DFT results

Formula, Space group, Case, Method, Remark, Result
AuCoS₂, "P6₃/mmc, No. 194", -, r2SCAN+rVV10, -, calculated minimum direct band gap 1.131 eV
cristobalite-type BPO₄, -, electron transport, HSE06 with spin–orbit coupling, -, Seebeck coefficient S at T = 900 K and doping concentration 1e+18 cm⁻³ -562 uV/K; Seebeck coefficient S at T = 900 K and doping concentration 1e+19 cm⁻³ -364 uV/K; Seebeck coefficient S at T = 900 K and doping concentration 1e+20 cm⁻³ -178 uV/K
Rh₉PdPt₂, "P4/mmm, No. 123", -, DFT-r2SCAN, -, n(Rh 4d) per atom summed over filled states 8.2; centre of gravity of the occupied Rh 4d states with respect to the Fermi energy -2.94 eV; n(Pd 4d) per atom summed over filled states 9.1; centre of gravity of the occupied Pd 4d states with respect to the Fermi energy -3.58 eV; n(Pt 5d) per atom summed over filled states 8.8; centre of gravity of the occupied Pt 5d states with respect to the Fermi energy -4.15 eV
Pt6InGe, P4/mmm, -, DFT-PBEsol, without LO-TO splitting, ω_max(Γ) 190 1/cm
Tl₂CdGeTe₄, "I4̄2m, No. 121", "(110) surface plane, terminated by a half layer of Tl over Te, from the bulk band edges", r2SCAN+rVV10, -, surface IP 4.3 eV
Am6HfO12, R-3, -, DFT-r2SCAN, -, ρλ along the worst axis 91.5 ×10⁻¹⁶ Ω m²; transport spin polarization 100 %
Sc2SnSi3O11, P1, -, rVV10, -, atomic volume 15 Å^3/atom
Ni₅GeP₂, "Immm, No. 71", -, DFT-r2SCAN, -, stiffness coefficient c44 88.3 GPa; stiffness coefficient c55 50.7 GPa; stiffness coefficient c66 47.1 GPa
chalcopyrite BeSnAs2, I-42d, Be vacancy, r2SCAN with HSE06 band edges, -, emission FWHM at 300 K for electron capture in charge state -1 0.24 eV
Cu₄NiSi₂S₇, "P1, No. 1", -, DFT-r2SCAN, -, √⟨u²⟩ per Cartesian component for Cu at 0 K 0.052 Å; √⟨u²⟩ per Cartesian component for Ni at 0 K 0.047 Å; √⟨u²⟩ per Cartesian component for Si at 0 K 0.048 Å; √⟨u²⟩ per Cartesian component for S at 0 K 0.049 Å
Cs₃PdBr₅, "P4/mbm, No. 127", -, DFT-HSE06, -, calculated smallest direct gap 2.94 eV; bandgap calculated with spin–orbit coupling (SOC) 2.80 eV
Sr4InGa5Si2, Imm2, -, DFT-r2SCAN, -, mean density of states in a window of roughly ±0.4 eV centred on EF 0.352 states/eV per atom
Pmmn Ag3Sn(100) on F-43m SiC(111)B, -, -, r2SCAN+rVV10 with HSE06 band edges, this method failed a lab check: a barrier's change between two metals on one substrate, ΦBn 0.34 eV; ΦBp 1.88 eV
PdSi–InAs(110) interface, -, -, r2SCAN with HSE06 band edges, this method failed a lab check: a barrier's change between two contacts on one III–V crystal; this method failed a lab check: a barrier's change between two nitrides or other such compounds on Si or Ge, ΦBn -0.457 eV; ΦBp 0.707 eV
Sb on 6H-SiC(0001), -, -, r2SCAN with HSE06 band edges, this method failed its lab check, ΦBn 0.65 eV; ΦBp 2.26 eV
CaCuSb, "P6₃/mmc, No. 194", free holes, HSE06 with spin–orbit coupling, -, Seebeck coefficient S at T = 300 K and doping concentration 1e+18 cm⁻³ 114 uV/K; Seebeck coefficient S at T = 300 K and doping concentration 1e+19 cm⁻³ 90 uV/K; Seebeck coefficient S at T = 300 K and doping concentration 1e+20 cm⁻³ 35 uV/K